DFT results

Within r2SCAN, Mg2Rh3Ge (No. 65) is found to have a volume of the conventional unit cell (Z = 4) of 341.3 Å³.

Within r2SCAN, iron ditelluride (FeTe2) (No. 205) is found to have a volume of the conventional unit cell (12 atoms) of 296.8 Å³.

Within PBE+D3(BJ), HfZrSe4 (C2/m) is found to have a volume of the conventional unit cell of 291.4 Å³ and a number of formula units Z of 2.

FePt2Pd (No. 123) was studied in HSE06 (remark: not the ground state), where its volume of the conventional unit cell equals 58.30 Å³ and its number of atoms in the cell equals 4.

Within r2SCAN, cubic Li3Bi (Fm-3m) is found to have a volume of the conventional unit cell of 300.9 Å³ and a number of formula units Z of 4.

Within PBEsol, Co3Pd (No. 47) is found to have a volume of the conventional unit cell (4 atoms) of 46.77 Å³.

fcc cobalt was studied in CHGNet 0.3.0 (machine-learned potential), where its volume of the conventional unit cell (4 atoms) equals 43.04 Å³.

CuNiF6 (No. 148) was studied in r2SCAN, where its volume of the conventional unit cell (hexagonal axes) equals 260.2 Å³, its number of formula units Z equals 3 and its volume per atom equals 10.84 Å³.